First-principles data

crystal, symmetry, theory, conventional cell volume [Å³], number of atoms in the cell
lutetium copper oxide Lu₃CuO₆, #2, DFT (PBEsol), 121.2, 10